Computed values

CaLaAgIn (space group F4̄3m) / r²SCAN / elastic stiffness C11: 58.2 GPa / elastic stiffness C12: 42.1 GPa / elastic stiffness C44: 30.9 GPa
Ti₄GaGe₇ (space group I4̄m2) / r²SCAN (remark: metallic, and in good metals electrons carry most of the heat) / B/G: 1.37 / longitudinal sound velocity: 5.92 km s⁻¹ / transverse sound velocity: 3.60 km s⁻¹ / average elastic wave velocity vm: 3.98 km s⁻¹ / θ_Debye: 471 K / glass limit of κ_lat: 1.2 W m⁻¹ K⁻¹
Ag₂CdSnTe₃S (space group Cm), conduction electrons / r2SCAN+SOC (remark: The undoped crystal's own electrons and holes change the coefficient by 10 μV/K or more up to 10¹⁸ per cm³ at 600 K and up to 10¹⁹ at 900 K, and the second set's often at heavier doping and lower temperature too. Those values hang on the gap, and on giving electrons and holes the same relaxation time. r2SCAN usually makes a gap too narrow. HSE06 gives these bands a gap of 0.57 eV) / maximum PF/τ at 300 K: 2.9 ×10¹⁰ W/(m K² s) / maximum PF/τ at 600 K: 9.9 ×10¹⁰ W/(m K² s) / maximum PF/τ at 900 K: 19 ×10¹⁰ W/(m K² s)
CaCO₃ (space group P2₁) / r2SCAN shifted to the HSE06 gap / n(589 nm) at 46° from the a axis: 1.53 / b-axis refractive index at 589 nm: 1.71 / refractive index (589 nm, 29° from c): 1.71 [measured: CaCO3 (calcite, R-3c): refractive index = 1.6544 (single crystal, at 656.3 nm, in the basal plane, 291 K, relative to air)]
SrSc₂MgAu₄ (space group R3̄m) / r²SCAN / ε″ (interband, 0.5 eV): 80 / ε″ (interband, 0.75 eV): 54 / ε″ (interband, 1 eV): 48 / ε″ (interband, 1.25 eV): 43 / ε″ (interband, 1.5 eV): 21 / ε″ (interband, 2 eV): 9.8
TlBiCo₂Cl₈ (space group R3̄) / r2SCAN+U+rVV10 / DOS effective mass md* of the conduction band: 14 m₀ / conduction band effective density of states Nc at 300 K: 1.3e+21 cm^-3 / energy distance to the next-lowest conduction band with the same spin orientation: 0.14 eV / hole eff. mass: 11 m₀ / effective hole mass for density of states calculations: 17 m₀ / valence-band effective DOS at 300 K: 1.8e+21 cm^-3
Cd₄HgZnTe₆ (space group P3m1), under uniaxial strain of +2% in the [0001] direction / HSE / average volume per atom: 34.6 Å³ per atom
ScCo4Al (space group F-43m) / r²SCAN / closest Co–Co contact distance: 2.39 Å / shortest Co–Al distance: 2.81 Å / shortest Sc–Co distance: 2.81 Å
Ti4Ga5 (space group I4/mmm) / r²SCAN / enthalpy of formation: -0.43 eV atom⁻¹
In₂O₃ (space group P6₃/mmc) / HSE / enthalpy of formation: -1.54 eV atom⁻¹ [measured: In2O3 (Ia-3): formation enthalpy = -930.9 kJ/mol (298 K)]
Ca4RhCu (space group C2/c) / r²SCAN / bulk modulus B0: 32 GPa
Ca₅MnO₆ (space group C2/m), evaluated at temperature T = 300 K / r2SCAN+U / median free path of the heat carriers: 8.2 nm / median group velocity of heat-carrying phonons: 3.8 km s⁻¹ / median phonon scattering time for heat-carrying modes: 2.6 ps
CaLaCrTiO₆ (space group Pc) / harmonic phonons (r2SCAN+U, with PBEsol+U's Born charges) / lowest ω_opt(Γ) (r2SCAN+U, < 0 if imaginary): 93 cm-1 / ω_max(Γ) (r2SCAN+U, no LO-TO splitting): 766 cm-1 / lowest vibrational frequency among modes that double the unit cell (r2SCAN with Hubbard U, negative for an unstable mode): 79 cm-1 / largest imaginary phonon frequency (r2SCAN+U, reported as negative, 0 if none): 0 cm-1 / maximum phonon frequency ω_max calculated with r²SCAN+U: 766 cm-1 / average vibrational frequency from r2SCAN with a Hubbard U correction: 346 cm-1
LaZrZn₂ (space group P4/mmm) / r²SCAN / spectral width of the indefinite-permittivity range: 0.00 eV / mean imaginary dielectric constant ε₂ due to interband transitions at wavelengths of 800 to 2500 nm: 33
corundum-type V₂O₃ (space group R3̄c) / r²SCAN (remark: the magnetic order is undecided) / site magnetic moment (max.): 1.37 μ_B / magnetization: 0.00 T / magnitude of the spin polarisation P at the Fermi energy: 0.00 % [measured: ordered moment = 1.2 μB (for V)]
GeO (space group Pca2₁), evaluated at temperature T = 300 K / r2SCAN+rVV10 / lattice contribution to the thermal conductivity parallel to a: 11 W m⁻¹ K⁻¹ / κph ∥ b: 3.7 W m⁻¹ K⁻¹ / κph ∥ c: 22 W m⁻¹ K⁻¹